Ti9ZnGa2 (P4/mmm, no. 123) by r²SCAN => energy above hull 10 meV/atom, cohesive energy 4.37 eV/atom, states at Fermi level 0.88 per eV per atom, unenhanced Sommerfeld coefficient 24.8 mJ/(mol K²), density 5.44 g/cm³
CeAc2CrO6 (Fm-3m) by r2SCAN+U => energy above hull 243 meV/atom, states at Fermi level 0.17 per eV per atom, unenhanced Sommerfeld coefficient 4.1 mJ/(mol K²), density 8.32 g/cm³, states at Fermi level with spin-orbit coupling 0.18 per eV per atom
Pd8CuSi2 (C2/m, no. 12) by r²SCAN => energy above hull 43 meV/atom, cohesive energy 4.61 eV/atom, states at Fermi level 0.36 per eV per atom, unenhanced Sommerfeld coefficient 9.2 mJ/(mol K²), density 10.15 g/cm³
HgBe2Te3 (Pmn21, no. 31) by r2SCAN+rVV10, harmonic, at constant volume => harmonic heat capacity at 298 K by r2SCAN 133.2 J/(mol K)
Zr6Ru5Pd (Immm) by PBEsol+DMFT => electronic heat capacity coefficient γ 21.58 mJ/(mol K²)
TlBi12O20 (I23) by r2SCAN, harmonic => ratio of the lowest phonon gap's upper edge to its lower (1 if there is no gap) by r2SCAN 1.12, zero-point energy by r2SCAN 44.7 meV per atom, vibrational entropy at 298 K by r2SCAN 1010 J/(mol K)
HfV2S3Se3 (P3m1, no. 156), cell parameters taken from HfSn2S3Se3 by PBEsol+DMFT => electronic heat capacity coefficient γ 118.98 mJ/(mol K²)
HfCo2P2(10-11) slab (P-3m1, no. 164), thickness t = 13.9 Å by PBEsol+DMFT => electronic heat capacity coefficient γ 21.740 mJ/(mol K²)
Ti6CrIr5 (Cmmm, no. 65) by r²SCAN => energy above hull 18 meV/atom, cohesive energy 6.43 eV/atom, states at Fermi level 0.60 per eV per atom, unenhanced Sommerfeld coefficient 16.8 mJ/(mol K²), density 12.31 g/cm³, formation energy with spin-orbit coupling -0.822 eV/atom
CrAl12 (Im-3, no. 204) by PBEsol+DMFT => electronic heat capacity coefficient γ 9.79 mJ/(mol K²)
Ni4Pd5Cu (P4/mmm, no. 123) by r²SCAN => energy above hull 45 meV/atom, cohesive energy 4.29 eV/atom, states at Fermi level 1.12 per eV per atom, unenhanced Sommerfeld coefficient 26.5 mJ/(mol K²), density 10.61 g/cm³
La2Pt4Ga3Sb (P-4m2, no. 115) by r²SCAN => energy above hull 33 meV/atom, cohesive energy 5.21 eV/atom, states at Fermi level 0.50 per eV per atom, unenhanced Sommerfeld coefficient 11.8 mJ/(mol K²), density 11.33 g/cm³, formation energy with spin-orbit coupling -1.026 eV/atom
δ-Pd2Al3 (P-3m1) by r²SCAN => isochoric heat capacity (50 K) 22.5 J/(mol K), isochoric heat capacity (100 K) 64.0 J/(mol K), isochoric heat capacity (200 K) 101.5 J/(mol K), isochoric heat capacity (298 K) 113.0 J/(mol K), isochoric heat capacity (600 K) 121.5 J/(mol K), isochoric heat capacity (1000 K) 123.5 J/(mol K)
amorphous B50N50 at 2.735 g/cm³ by r2SCAN+rVV10 (remark: a learned potential made the glass) => vibrational entropy at 300 K 0.730 k_B per atom, zero-point energy 148 meV/atom
BaSrSi (Pnma, no. 62) by r²SCAN => vibrational entropy (50 K) 24.6 J/(mol K), vibrational entropy (100 K) 58.2 J/(mol K), vibrational entropy (200 K) 103.5 J/(mol K), vibrational entropy (298 K) 132.0 J/(mol K), vibrational entropy (600 K) 183.3 J/(mol K), vibrational entropy (1000 K) 221.4 J/(mol K)
Ca2NiPtGa (Cm, no. 8) by PBEsol+DMFT => electronic heat capacity coefficient γ 5.410 mJ/(mol K²)